- ScRuGa2 (space group Fm-3m), 99Ru Mössbauer spectrum: DFT (r2SCAN) Ru Mössbauer isomer shift with respect to ruthenium metal -0.46 mm/s, Mössbauer quadrupole coupling of ruthenium 0.00 mm/s
- RuIr₂ (space group I4/mmm), 99Ru Mössbauer parameters: DFT (r2SCAN) Ru Mössbauer isomer shift with respect to ruthenium metal -0.10 mm/s, Mössbauer quadrupole coupling of ruthenium -0.09 mm/s, Ru-site Vzz -1.20 ×10²¹ V/m², Ru-site field-gradient asymmetry parameter 0.00
- Sc₄NiRu₂In (space group R3̄m), 99Ru Mössbauer parameters: DFT (r2SCAN) Ru Mössbauer isomer shift with respect to ruthenium metal 0.01 mm/s, Mössbauer quadrupole coupling of ruthenium -0.08 mm/s, Ru-site Vzz -1.00 ×10²¹ V/m², Ru-site field-gradient asymmetry parameter 0.00
- Y₄MgRu₂Zn (space group R3̄m), 99Ru Mössbauer parameters: DFT (r2SCAN) Ru Mössbauer isomer shift with respect to ruthenium metal 0.01 mm/s, Mössbauer quadrupole coupling of ruthenium -0.04 mm/s, Ru-site Vzz -0.56 ×10²¹ V/m², Ru-site field-gradient asymmetry parameter 0.00